Calculated properties

When SrAsH (space group R3m) is calculated with HSE06, the calculated Eg is 1.33 eV.

We ran HSE06 on LaCsSe4 (space group P4/nbm) and found that its calculated Eg is 1.61 eV.

Experimentally, CdTe (F-43m) has a band gap of 1.45 eV (298 K). When CdTe (space group P42/mnm) is calculated with HSE06 with spin-orbit coupling, the calculated Eg is 1.39 eV.

When SnNbS2Se2 (space group P-6m2) (at 1 gigapascals) is calculated with r²SCAN+D3(BJ), the calculated Eg is 0.00 eV.

We ran HSE06 on Ga2MgPt2 (space group Cm) and found that its calculated Eg is 0.00 eV.

Experiment gives TiO2 (anatase, I41/amd) at ambient pressure a band gap of 3.29 eV. We ran PBEsol on TiO2 (space group P63/mmc) (at 8 gigapascals) and found that its calculated Eg is 3.61 eV.

We ran r2SCAN on Ru3Ta2 (space group I4/mmm) and found that its calculated Eg is 0.00 eV.

When Nb3Mo13 (space group Amm2) (at 10 GPa) is calculated with r2SCAN, the calculated Eg is 0.00 eV.

When Pb4GeSTe4 (space group I4mm) is calculated with r2SCAN, the calculated Eg is 0.79 eV.

When BiAs2S4 (space group P1) is calculated with HSE06, the calculated Eg is 1.84 eV.

When MoNbTe4 (space group Pm) is calculated with r²SCAN+rVV10, the calculated Eg is 0.00 eV.

We ran HSE06 on NpLa2Rb3S6 (space group C2/m) and found that its calculated Eg is 2.12 eV.

We ran B3PW91 on Hg2Cd2S3Te (space group Pm) (remark: doubtful: the run may have ended in a false, metastable or unconverged electronic or spin state) and found that its calculated Eg is 0.22 eV.

We ran WC on Ga2Ti2Hf(100) (space group P4/mbm) (14.4 Å thick) and found that its calculated Eg is 0.00 eV.

When SrCu2B2O6 (space group I-42m) is calculated with HSE06, the calculated Eg is 3.86 eV.

We ran LDA on CuSnBi (space group F-43m) and found that its calculated Eg is 0.00 eV.

We ran HSE06 with spin-orbit coupling on PbS3 (space group P21/m) and found that its calculated Eg is 0.60 eV.

We ran HSE06 on BiCa2Sr2SbO (space group I4mm) and found that its calculated Eg is 1.36 eV.

We ran HSE06 on ScTlF6 (space group R-3) (at 10 gigapascals) and found that its calculated Eg is 6.21 eV.

We ran DD-r²SCANH on NaHg2GaS4 (space group I-42m) (+2.25% biaxial strain in the (001) plane, other dimensions held) and found that its calculated Eg is 1.64 eV.

We ran HSE06 on Sn3TiZr4O16 (space group Pmm2) and found that its calculated Eg is 3.62 eV.

When Cd4Mg2S3Se3 (space group P3m1) (+2% equibiaxial strain in (0001)) is calculated with r²SCAN0, the calculated Eg is 3.02 eV.

We ran HSE06 on YBaBO4 (space group P21/m) and found that its calculated Eg is 6.21 eV.

When BaSrC2O6 (space group C2/c) is calculated with HSE06, the calculated Eg is 6.65 eV.

We ran r²SCAN+rVV10 on ZrGaLiCl6 (space group P-31c) and found that its calculated Eg is 2.31 eV.

When GaTiSc2 (space group P4/mmm) (at the lattice parameters of Sc2HfGa) is calculated with optB86b-vdW, the calculated Eg is 0.00 eV.

In experiments on BiOBr (P4/nmm), the optical gap is 2.7 eV (indirect, from absorption edge). When matlockite-type BiOBr (geometry optimized at the r²SCAN+rVV10 level) is calculated with CAM-B3LYP, the calculated Eg is 5.76 eV.

When IrCaNaH6 (space group P4/nmm) (+0.8% equibiaxial strain in (001)) is calculated with DD-RSH-CAM, the calculated Eg is 5.90 eV.

We ran LDA on HfW2N3 (space group P21/m) and found that its calculated Eg is 0.00 eV.

When BaPtZn2P (space group I4mm) is calculated with r2SCAN, the calculated Eg is 0.00 eV.

When In2Mg3Ba (space group P63/mmc) is calculated with r2SCAN, the calculated Eg is 0.00 eV.

We ran HSE12s on AlW4Ta5(110) (space group P4/mmm) (6.9 Å thick) and found that its calculated Eg is 0.00 eV.